Computed values

Calculations on the (101) surface of Ta5RhPt4 intermetallic in No. 123 (11.1 Å film) with EV93 yield an electronic density of states near the Fermi level (within about 0.2 eV) of 0.902 states/eV per atom.
Calculations on CrNi9In2 intermetallic in No. 123 with r2SCAN meta-GGA (remark: metallic, and in good metals electrons carry most of the heat) yield a ratio of bulk modulus to shear modulus of 2.21, a P-wave velocity VP of 5.56 km/s, a transverse sound velocity of 2.95 km/s, an average speed of sound of 3.30 km/s, a ΘD of 429 K and a theoretical minimum κL of 1.2 W/(m K).
With r2SCAN meta-GGA, we obtain for BGGS in No. 1 a barium 5p occupation number per atom of 6.0, a band center ε_5p − E_VBM of occupied Ba states of -12.34 eV, a gallium 4s occupation number per atom of 1.0, a band center ε_4s − E_VBM of occupied Ga states of -7.28 eV, a gallium 4p occupation number per atom of 1.7 and a germanium 4s occupation number per atom of 1.2.
With RPA+ on HSE06's orbitals, we obtain for migration of the zirconium interstitial in zinc-blende ZnS (2+ charge state) (remark: this method missed its lab check) an E_mig for diffusion in three dimensions of 0.78 eV.